Formula	Symmetry	Method	Volume of the unit cell [Å³]	Number of formula units Z	Volume per atom [Å³]
SnTiBa2O6	P4/mmm, No. 123	MACE-MPA-0 (machine-learned potential)	138.4	1	13.84